Computed values

HSE gives Ti4TaCu3 (P4/mmm) a mean density of states in a window of roughly ±0.2 eV centred on EF of 0.728 states/eV per atom.
r²SCAN predicts that NaYbP2S6 (P-1) has a magnitude of the Yb spin magnetic moment with spin-orbit coupling of 0.60 Bohr magnetons and a total spin moment (SOC included) of 0.88 μB per formula unit.
r²SCAN gives YV2Al20 (No. 227) an absorptive part of the interband relative permittivity at 3 eV of 20 and an absorptive part of the interband relative permittivity at 5 eV of 7.7.
r²SCAN predicts that La8Zn7C8Bi (No. 8) has an elastic shear modulus of 25 GPa and a Young's modulus of 67 GPa.
r²SCAN gives the (La_Zr + F_i) complex in monoclinic zirconium dioxide (No. 14) (remark: the host may rearrange around La_Zr–F_i(0); the host may rearrange around F_i(0); F_i can rearrange into a lower defect) an E_bind (positive = bound) for La_Zr^0 + F_i^0 → (La_Zr–F_i)^0 of 2.03 eV.
r²SCAN gives Ti2MnAl3 (No. 194) an average Bader volume of Ti of 13.0 Å3, an average Bader volume of Mn of 21.2 Å3 and an average Bader volume of Al of 15.5 Å3.
GGA-PBEsol predicts that ScMoB2 (No. 38) has a lowest Γ-point phonon frequency excluding acoustic modes (imaginary reported as negative) of 262.8 cm⁻¹, an electron-phonon coupling strength λ of 0.287 and an electron mean free path at 300 K of 8.730 nm.
r²SCAN predicts that the (110) surface of K2NiF4-type Ba2RuO4 (I4/mmm) (ending in half a plane of O over Ba2RuO2) has a magnetic moment within the atomic spheres of the uppermost Ru atoms of 1.74 Bohr magnetons.
r²SCAN+rVV10 gives PuHCl6 (C2/c) a calculated VBM–CBM gap of 1.11 eV.
r²SCAN+rVV10 predicts that C8H20N10Ni (No. 14) has a volume of 7.9 Å³/atom.
HSE gives CrCo2Al (Fm-3m) (-1% biaxial strain in the (001) plane) a volume of 11.4 Å³/atom.
r²SCAN predicts that Ti4Rh5Zn (P4/mmm) has a L* value of 73, an a* value of -1, a b* value of -4 and a C*ab of 4.